[LDA] WS2 (P63/mmc): unit-cell volume (6 atoms) = 102.6 Å³
[PET-OMAD-S (machine-learned potential)] HfMoNb (P3m1): unit-cell volume = 53.17 Å³, number of atoms in the cell = 3